HfZrNi4Al2 in P-6m2; GGA-PBEsol; unit cell volume (8 atoms) 113.2 Å³
Li3FeF6 (lithium hexafluoroferrate(III)) in P21/c, No. 14; r²SCAN+U; unit cell volume (Z = 2) 195.8 Å³
Sc3In4GaBAl3N12 in P3, No. 143; r²SCAN+D3(BJ)-ATM; unit cell volume 300.0 Å³; number of atoms in the cell 24
LaYO3 in R3c; GGA-PBEsol; unit cell volume (hexagonal axes, Z = 6) 462.1 Å³; volume per atom 15.40 Å³
ordered Sn0.25Si0.25Ge0.5 in Pmm2, No. 25; r²SCAN; unit cell volume (4 atoms) 99.80 Å³; volume per atom 24.95 Å³
Hg7Se5Te2 in R3m, No. 160; r²SCAN; unit cell volume (hexagonal axes, Z = 3) 1316 Å³
MoGeSi in F222, No. 22; r²SCAN; unit cell volume (Z = 8) 341.2 Å³
Cu2In in I4/mmm, No. 139; MACE-MPA-0 (machine-learned potential); unit cell volume 91.92 Å³; number of formula units Z 2
In2Ga3N2As3 in Imm2, No. 44; MACE-MPA-0 (machine-learned potential); unit cell volume (Z = 2) 403.0 Å³
NaPdZn in Amm2; r²SCAN; unit cell volume 3368 Å³; number of atoms in the cell 156
Ta in Im-3m; LAK; unit cell volume 38.02 Å³; number of atoms in the cell 2
KGaSnSeS3 in P1, No. 1; HSEsol; unit cell volume (7 atoms) 197.0 Å³
Y2MgRh5Ge2 in P4/mbm, No. 127; r²SCAN; unit cell volume (Z = 2) 340.2 Å³
cubic zirconium oxide sulfide; PET-MAD-S 1.6 (machine-learned potential); unit cell volume 187.6 Å³; number of atoms in the cell 12
L12-ordered Fe3Pt; GGA-PBEsol; unit cell volume (4 atoms) 47.84 Å³
CoFe2Ni9 in P4/mmm; MACE-MPA-0 (machine-learned potential); unit cell volume (12 atoms) 133.2 Å³; volume per atom 11.10 Å³